Crystal	Symmetry	System	Functional	low-frequency dielectric constant
ZrCl4	P2/c	-1.2% biaxial strain in the (001) plane	PBE+D3(BJ)	6